Computed values

formula; space group; functional; remark; result
In2PSb; Cm; HSE06; -; "unit cell volume 480.4 Å³; number of formula units Z 4"
TiNbC2 (titanium niobium carbide); R-3m, rhombohedral; PBEsol; -; "unit cell volume (hexagonal axes, Z = 3) 125.6 Å³; volume per atom 10.47 Å³"
InGa2Te4 (indium gallium telluride); I-42m, tetragonal; PET-OMAD-S (machine-learned potential); doubtful: it relaxed to a cell whose proportions differ from the given one's by over 8%; unit cell volume (Z = 2) 450.7 Å³
Br1 C7 Ga4 Sc2 Zr10; P6_3/mmc, hexagonal; r2SCAN; -; "unit cell volume 783.8 Å³; number of formula units Z 2; volume per atom 16.33 Å³"
N4 Nb1 Si2; P6_3/mmc, hexagonal; r2SCAN; -; "unit cell volume 151.3 Å³; number of atoms in the cell 14"
Ge3C; P3m1; GFN1-xTB (tight binding); -; "unit cell volume (Z = 2) 147.1 Å³; volume per atom 18.39 Å³"
intermetallic FeLi3; Pm-3m, cubic; PBE; -; "unit cell volume 61.20 Å³; number of formula units Z 1; volume per atom 15.30 Å³"
chalcopyrite-type CuPN2; -; PET-MAD-S 1.6 (machine-learned potential); -; "unit cell volume 152.8 Å³; number of formula units Z 4"
intermetallic Ag2Cu2Al; Immm, orthorhombic; r2SCAN; -; unit cell volume (Z = 2) 144.7 Å³
LiGe3N4; Imm2; r2SCAN+rVV10; -; "unit cell volume (Z = 4) 410.6 Å³; volume per atom 12.83 Å³"
HfTiGe4 (hafnium titanium germanide); C2/m, monoclinic; PBEsol; -; unit cell volume (12 atoms) 199.3 Å³
hcp Sr; P6_3/mmc, hexagonal; r2SCAN; -; "unit cell volume 114.2 Å³; number of atoms in the cell 2"
intermetallic Co2Zn; Cmcm, orthorhombic; r2SCAN; -; unit cell volume (Z = 4) 137.9 Å³
Cd2 Hg1 S3 Se1 Zn1; Pm, monoclinic; LDA; -; "unit cell volume 186.4 Å³; number of formula units Z 1"
intermetallic MgNi2Cu3; R-3m, rhombohedral; r2SCAN+rVV10; -; unit cell volume (hexagonal axes, Z = 6) 421.4 Å³
intermetallic MnCoGa; P-3m1, trigonal; r2SCAN; -; "unit cell volume 76.38 Å³; number of atoms in the cell 6; volume per atom 12.73 Å³"
Ba1 Ca2 Cd1 Sn1 Zn2; R3m, rhombohedral; PET-OMAD-S (machine-learned potential); -; "unit cell volume (hexagonal axes, Z = 3) 588.7 Å³; volume per atom 28.04 Å³"
La2MoN3 (lanthanum molybdenum nitride); Immm, orthorhombic; r2SCAN; -; "unit cell volume 190.2 Å³; number of formula units Z 2; volume per atom 15.85 Å³"
Mg2AlAsN4; Pmn21; HSE06; -; unit cell volume (16 atoms) 183.4 Å³
intermetallic BaAuGaSn2; I4mm, tetragonal; r2SCAN+SOC; -; "unit cell volume 261.3 Å³; number of formula units Z 2; volume per atom 26.13 Å³"
Sc2Hf2N2S3; R-3m; r2SCAN; -; "unit cell volume (hexagonal axes) 426.9 Å³; number of formula units Z 3"
Rb3K3Fe2F12 (rubidium potassium iron fluoride); Ia-3d, cubic; r2SCAN+U; -; "unit cell volume 3066 Å³; number of formula units Z 8"
Ag15 Cd1 Gd1 Ge7 Hg8 Se16 Te16; P1, triclinic; r2SCAN+rVV10; -; "unit cell volume 1813 Å³; number of formula units Z 1; volume per atom 28.33 Å³"
zinc blende AlN; -; r2SCAN; -; "unit cell volume (8 atoms) 83.44 Å³; volume per atom 10.43 Å³"